DFT results

ScCu4Zn (space group F-43m) by r²SCAN → heat of formation -0.24 eV/atom
Rb2Cd2PoO6 (space group C2/m) by r²SCAN → heat of formation -1.28 eV/atom
C2/m Nb2Se(100) on P63/mmc BaAgSb(10-12) by r2SCAN+rVV10 → minimum distance across the interface d_min 2.84 Å, interface dipole (ID) 0.665 eV
Ag5Al (space group P4/mmm), -1.5% uniaxial strain along [100] by PET-OMAD-S (machine-learned potential) → lowest optical phonon frequency at Γ (imaginary shown as negative) 54.63 1/cm
Ta3S2 (space group I4/mmm) by rev-vdW-DF2 → calculated E_g 0.00 eV
MoO3 (space group Pm-3m) by r²SCAN → C11 594 GPa, C12 50.6 GPa, C44 68.7 GPa
BaZn2O3 (space group Immm), F_O defect, 2c site at fractional coordinates (0.5, 0.5, 0), growth optimized for forming this defect by r2SCAN with HSE06 band edges (remark: further charges may be stable) → energy of formation for net charge +1 with the electron chemical potential at the VBM -1.22 eV, energy of formation for net charge 0 with the electron chemical potential at the VBM 1.93 eV
VW (space group P21/m) by r²SCAN → unscreened Drude ħω_p 6.85 eV, lowest bare plasma energy over all polarisations 6.38 eV, lowest plasmon energy 10.72 eV, quasi-static Q_LSPR (−ε_1/ε_2) at 633 nm 0.01, total solar absorptance of an opaque surface 36 %, visible light transmittance of a 10 nm film 18 %